DFT results

monoclinic C26H38N6Ni (C2/m, monoclinic) | r2SCAN+rVV10 | cell volume V (Z = 2): 1264 Å³
monoclinic LuScTa2Se8 (Cm, monoclinic) | DFT-PBEsol | cell volume V (Z = 2): 632.9 Å³